r2SCAN with HSE06 band edges run on orthorhombic ordered Cd₀.₅Zn₀.₅S (space group Pna2₁, #33), interstitial hydrogen (Hᵢ) finished: charge-state transition level (−1/+1) referenced to the VBM = 2.10 eV, charge-state transition level (−1/+1) under the CBM = 0.59 eV
PBE0 run on HfO2 (space group Pca21), Mg on Hf's site next to Ti on Hf's site finished: charge-state transition level (−3/−2) referenced to the VBM = 4.59 eV
r2SCAN+rVV10 with HSE06 band edges run on SiS2 (space group P21/c), P on Si's site finished: charge-state transition level (0/+1) referenced to the VBM = 2.42 eV, charge-state transition level (0/+1) under the CBM = 1.66 eV, charge-state transition level (−1/0) referenced to the VBM = 2.60 eV, charge-state transition level (−1/0) under the CBM = 1.48 eV
r2SCAN with HSE06 band edges run on hexagonal Mg1 Na6 S4 (space group P6₃mc, #186), vacancy on the sodium sublattice (V_Na), direct coordinates 0.47 0.53 0.33, Wyckoff symbol 6c (remark: further charges may be stable) finished: charge-state transition level (−1/0) referenced to the VBM = 1.09 eV, charge-state transition level (−1/0) under the CBM = 2.47 eV
r2SCAN with HSE06 band edges run on monoclinic Cd1 Cu2 S1 Se3 Sn1 (space group Cm, #8), substitutional nitrogen on the sulfur site (N_S) finished: charge-state transition level (−1/0) referenced to the VBM = 0.04 eV, charge-state transition level (−1/0) under the CBM = 0.70 eV
DFT-HSE06 run on SrAl4O7 (space group C2/c), O vacancy, site 4e at 0 0.47 0.25 (remark: further charges may be stable) finished: charge-state transition level (0/+2) referenced to the VBM = 3.09 eV, charge-state transition level (0/+2) under the CBM = 2.46 eV
DFT-HSE06 run on amorphous ZrO₂, substitutional titanium on the zirconium site (Ti_Zr), averaged over sites (remark: this method failed its lab check; a learned potential made the glass) finished: charge-state transition level (0/+1) referenced to the VBM = 0.87 eV, charge-state transition level (0/+1) under the CBM = 4.34 eV, charge-state transition level (−1/0) referenced to the VBM = 3.61 eV, charge-state transition level (−1/0) under the CBM = 1.60 eV, charge-state transition level (−2/−1) referenced to the VBM = 4.77 eV, charge-state transition level (−2/−1) under the CBM = 0.44 eV
DFT-HSE06 run on CuAu-ordered Ga2AsP (space group P-4m2), interstitial As finished: charge-state transition level (−1/0) referenced to the VBM = 1.02 eV, charge-state transition level (−1/0) under the CBM = 0.87 eV
PBE0 run on hafnon (hafnium silicate), vacancy–hydrogen complex (V_Si–Hᵢ) (remark: the host may rearrange around v_Si–H_i(+1); the host may rearrange around v_Si–H_i(0)) finished: charge-state transition level (0/+1) referenced to the VBM = 2.52 eV
DFT-HSE06 run on monoclinic Bi1 Ru1 Se1 (space group P2₁/c, #14), substitutional nitrogen on the selenium site (N_Se) (remark: further charges may be stable) finished: charge-state transition level (0/+1) referenced to the VBM = 0.35 eV, charge-state transition level (0/+1) under the CBM = 0.59 eV, charge-state transition level (−1/0) referenced to the VBM = 0.64 eV, charge-state transition level (−1/0) under the CBM = 0.30 eV
r2SCAN with HSE06 band edges run on zinc-blende GaAs (space group F-43m), interstitial Cr (remark: further charges may be stable) finished: charge-state transition level (+1/+2) referenced to the VBM = 0.11 eV, charge-state transition level (+1/+2) under the CBM = 1.24 eV
DFT-r2SCAN run on beta-Si3N4 (space group P63/m), O on N's site next to P on Si's site (remark: some electrons of O_N–P_Si(-4) may be the host's own; O_N–P_Si(-4) may not be converged) finished: charge-state transition level (−4/−2) referenced to the VBM = 4.76 eV
DFT-HSE06 run on monoclinic O8 Sr2 Zr3 (space group C2/m, #12), interstitial hydrogen (Hᵢ) finished: charge-state transition level (−1/+1) referenced to the VBM = 4.29 eV, charge-state transition level (−1/+1) under the CBM = 1.21 eV
DD-RSH-CAM run on Cd4Te3Se (space group P-43m), Li on Cd's site finished: charge-state transition level (−1/0) referenced to the VBM = 0.08 eV, charge-state transition level (−1/0) under the CBM = 1.76 eV
DFT-HSE06 run on monoclinic Ho3 S6 Tb1 (space group P2₁/m, #11), vacancy on the sulfur sublattice (V_S), on the 2e position, fractional coordinates 0.11, 0.25, 0.96 (remark: further charges may be stable; 4f levels left out) finished: charge-state transition level (+1/+2) referenced to the VBM = 1.75 eV, charge-state transition level (+1/+2) under the CBM = 0.15 eV, charge-state transition level (0/+1) referenced to the VBM = 1.86 eV, charge-state transition level (0/+1) under the CBM = 0.04 eV
DFT-HSE06 run on β-niobium oxynitride, substitutional carbon on the nitrogen site (C_N) (remark: further charges may be stable) finished: charge-state transition level (−1/+3) referenced to the VBM = 1.38 eV, charge-state transition level (−1/+3) under the CBM = 1.38 eV
DFT-HSE06 run on amorphous SnO₂, native oxygen interstitial (Oᵢ), averaged over sites (remark: this method failed its lab check; a learned potential made the glass) finished: charge-state transition level (0/+1) referenced to the VBM = 1.46 eV, charge-state transition level (0/+1) under the CBM = 0.84 eV, charge-state transition level (−2/−1) referenced to the VBM = 1.56 eV, charge-state transition level (−2/−1) under the CBM = 0.75 eV, charge-state transition level (−2/0) referenced to the VBM = 1.97 eV, charge-state transition level (−2/0) under the CBM = 0.33 eV
DD-RSH-CAM run on tetragonal magnesium tin nitride (space group I4̄2d, #122), substitutional antimony on the tin site (Sb_Sn) finished: charge-state transition level (0/+1) referenced to the VBM = 2.55 eV, charge-state transition level (0/+1) under the CBM = 0.03 eV
DFT-HSE06 run on hexagonal Ag5 K1 S3 (space group P6̄2c, #190), vacancy on the sulfur sublattice (V_S), Wyckoff site 6h, x = 0.09, y = 0.87, z = 0.25 (remark: further charges may be stable) finished: charge-state transition level (0/+1) referenced to the VBM = 0.32 eV, charge-state transition level (0/+1) under the CBM = 0.89 eV
PBE0 run on bixbyite indium oxide, magnesium–vacancy complex (Mg_In–V_In) (remark: the host may rearrange around Mg_In–v_In(+1)) finished: charge-state transition level (0/+1) referenced to the VBM = 1.12 eV
r2SCAN+rVV10 with HSE06 band edges run on monoclinic ordered ZrSe₀.₅S₁.₅ (space group C2/m, #12), substitutional fluorine on the sulfur site (F_S), atomic position 4i: 0.37, 0, 0.05 finished: charge-state transition level (0/+1) referenced to the VBM = 1.33 eV, charge-state transition level (0/+1) under the CBM = 0.01 eV
DFT-HSE06 run on orthorhombic Ba1 Cu1 Sc1 Se1 Te2 (space group Cmcm, #63), substitutional magnesium on the scandium site (Mg_Sc) finished: charge-state transition level (−1/0) referenced to the VBM = 0.01 eV, charge-state transition level (−1/0) under the CBM = 1.00 eV
DFT-r2SCAN run on Si2N2O (space group Cmc21), P on Si's site next to P on Si's site finished: charge-state transition level (0/+2) referenced to the VBM = 2.60 eV, charge-state transition level (−2/0) referenced to the VBM = 4.77 eV
r2SCAN+rVV10 with HSE06 band edges run on triclinic O21 S6 Sb2 (space group P1̄, #2), vacancy on the oxygen sublattice (V_O), atomic position 2i: 0.38, 0.09, 0.09 (remark: further charges may be stable) finished: charge-state transition level (0/+2) referenced to the VBM = 1.78 eV, charge-state transition level (0/+2) under the CBM = 4.20 eV